Computed values

r²SCAN run on Be10O7N2 (R3m), (10-14) facet finished: surface formation energy = 1.8 J/m2
HSE06 run on Rb3BP2 (C2/c), (001) facet, Rb-terminated, with P beneath, from the bulk band edges finished: surface electron affinity (EA) = 0.1 eV
WC run on RhGa2 (P4/mmm) finished: theoretical energy band gap = 0.0 eV
HSE06 run on Cs3TbTm2Te6 (C2/m) (remark: 4f levels left out) finished: theoretical min. direct gap = 2.57 eV, theoretical E_g (with SOC) = 1.59 eV, theoretical minimum vertical band gap in the presence of SOC = 2.38 eV